Computed values

PBEsol, at 300 K with vibrations gives Al$_2$NiMn (space group P4/mmm, tetragonal) a volume at 300 K with vibrations by PBEsol of 12.31 Å³ per atom.